Calculated properties

| Formula | Symmetry | Case | Functional | Remark | Result |
|---|---|---|---|---|---|
| rhombohedral La2Rh7 | R-3m | - | DFT (r2SCAN) | - | theoretical band gap 0.0 eV |
| Zr2Ni4AlSb | C2/m | - | hybrid DFT (HSE06) | - | electronic density of states near the Fermi level (within about 0.4 eV) 0.395 states/eV per atom |
| tetragonal MnFe2PtNi2 | P4mm | -1% biaxial strain in the (001) plane | PBEsol+DMFT | - | largest long-lived d-shell local moment in the paramagnetic state 3.282 μ_B; maximum short-time (τ = 0) d-shell moment 3.501 μ_B |
| orthorhombic ZrMoN2(112) | Pnma | - | DFT (r2SCAN) | - | surface energy per unit area 2.0 J/m^2 |
| tetragonal La2Pd3Ge4Si | P-4m2 | - | DFT (r2SCAN) | - | 450 nm reflectance 50 %; 550 nm reflectance 54 %; 633 nm reflectance 54 %; 650 nm reflectance 55 % |
| trigonal V3WSi2C2 | P3m1 | - | hybrid DFT (HSE06) | doubtful: it includes the strain energy of another functional's geometry | formation enthalpy -0.5 eV atom⁻¹ |
| TaNb15 | Cmmm | neutral Nb vacancy (site 3 of 7), 32-atom cell, Nb-rich | MACE-MPA-0 (machine-learned potential) | - | formation energy E_f 2.6 eV |
| K2TlUSe4 | P2/m | - | r²SCAN+rVV10 | - | avg. Bader charge (K) 0.81 e; avg. Bader charge (Tl) 0.52 e; avg. Bader charge (U) 1.99 e; avg. Bader charge (Se) -1.03 e |